When Y3ThCu8 in Pmm2 is calculated with r2SCAN, the mean formation energy of a set of vacancies is 1.40 eV.